r2SCAN gives Au(100)|NiO|NiO at −0.4% strain an electronic work function φ of 3.98 eV, an energy of ordering (ΔE_order) of 95.7 meV, a film stress–thickness product of 4.84 N/m and a work per unit area to separate the interface into two free surfaces of 0.801 J m⁻².